1. monoclinic Ca₉CdO₁₀ in C2/m, no. 12: r2SCAN shifted to the HSE06 gap refractive index n (λ → ∞) 1.86, high-frequency dielectric constant ε_∞ 3.47, real refractive index (589 nm) 1.89, optical anisotropy Δn in the long-wavelength limit 0.000, birefringence Δn at 589 nm 0.000, Abbe no. 38
2. triclinic Tl₂GeSe₃ in P1̄, no. 2: r2SCAN+rVV10 shifted to the HSE06 gap refractive index n (λ → ∞) 2.92, high-frequency dielectric constant ε_∞ 8.54, real refractive index (589 nm) 3.54, optical anisotropy Δn in the long-wavelength limit 0.276, birefringence Δn at 589 nm 0.473, lowest photon energy with direct absorption coefficient α_dir ≥ 1 μm⁻¹ 1.90 eV
3. LiTiSi₂O₆ pyroxene: r2SCAN+U shifted to the HSE06 gap refractive index n (λ → ∞) 1.73, high-frequency dielectric constant ε_∞ 2.98, real refractive index (589 nm) 1.76, optical anisotropy Δn in the long-wavelength limit 0.026, birefringence Δn at 589 nm 0.034, Abbe no. 26
4. rhombohedral SrAg₂PbCl₆ in R3̄, no. 148: r2SCAN shifted to the HSE06 gap + spin-orbit coupling refractive index n (λ → ∞) 1.88, high-frequency dielectric constant ε_∞ 3.54, real refractive index (589 nm) 1.94, optical anisotropy Δn in the long-wavelength limit 0.031, birefringence Δn at 589 nm 0.037, Abbe no. 22
5. monoclinic CuMgAs₂O₇ in P2₁/c, no. 14: r2SCAN shifted to the HSE06 gap refractive index n (λ → ∞) 1.74, high-frequency dielectric constant ε_∞ 3.04, real refractive index (589 nm) 1.77, optical anisotropy Δn in the long-wavelength limit 0.103, birefringence Δn at 589 nm 0.113, Abbe no. 42
6. orthorhombic La₂BiCuS₅ in Pnma, no. 62: r2SCAN shifted to the HSE06 gap refractive index n (λ → ∞) 2.97, high-frequency dielectric constant ε_∞ 8.82, real refractive index (589 nm) 3.40, optical anisotropy Δn in the long-wavelength limit 0.090, birefringence Δn at 589 nm 0.244, lowest photon energy with direct absorption coefficient α_dir ≥ 1 μm⁻¹ 1.95 eV
7. 2H-tantalum diselenide in P6₃/mmc, no. 194: r2SCAN+rVV10 shifted to the HSE06 gap refractive index n (λ → ∞) 4.96, high-frequency dielectric constant ε_∞ 24.6, real refractive index (589 nm) 2.82, optical anisotropy Δn in the long-wavelength limit 1.928, birefringence Δn at 589 nm 0.538, lowest photon energy with direct absorption coefficient α_dir ≥ 1 μm⁻¹ 0.52 eV
8. tetragonal Rb₃MnF₅ in I4/mcm, no. 140: r2SCAN+U shifted to the HSE06 gap refractive index n (λ → ∞) 1.45, high-frequency dielectric constant ε_∞ 2.11, real refractive index (589 nm) 1.46, optical anisotropy Δn in the long-wavelength limit 0.003, birefringence Δn at 589 nm 0.003, Abbe no. 81